According to r²SCAN, FeCuZn₄ in Cmmm has an energy above the convex hull of 73 meV/atom, an E_coh per atom of 2.41 eV per atom, a DOS at the Fermi level of 0.30 per eV per atom, a Sommerfeld constant without mass enhancement of 4.26 mJ/(mol K²) and a density of 8.07 g/cc.